DFT results

According to mBEEF, Cd₂SiTe₄ [I4̄2m] has a unit-cell volume of 500.9 Å³ and a number of formula units Z of 2. At the PET-OMat-S (machine-learned potential) level, GeSiO₄ [Ima2] shows a unit-cell volume of 502.1 Å³ and a number of atoms in the cell of 24.